Calculated properties

KLiSe (space group No. 129) by HSE06 (remark: doubtful) → directionally averaged hole effective mass (harmonic mean) 1.004 m0
Fe6OF11 (space group No. 1) by r2SCAN+U → elastic constant C24 -13.1 GPa, elastic constant C25 -3.5 GPa, elastic constant C26 1.0 GPa, elastic constant C34 -10.5 GPa, elastic constant C35 2.1 GPa, elastic constant C36 -1.0 GPa
ScPd6In (space group No. 123) by r2SCAN → Re ε_r at 633 nm wavelength 8.1, imaginary relative permittivity (2nk) at 633 nm 28
SrCu4As3 (space group No. 123) by r2SCAN → Sr 4d projected DOS at the Fermi level (states/eV per Sr atom) 0.12, Cu 3d projected DOS at the Fermi level (states/eV per Cu atom) 0.17, As 4s projected DOS at the Fermi level (states/eV per As atom) 0.024, As 4p projected DOS at the Fermi level (states/eV per As atom) 0.47